Simulation summary

r2SCAN+D4 gives Ca₃MgAs₂N₆ (P1) (remark: doubtful: it includes the strain energy of another functional's geometry) a ΔE_mix vs. Cmc21 Mg₂AsN₃ and Cmc21 Ca₂AsN₃ of 19.42 meV/atom.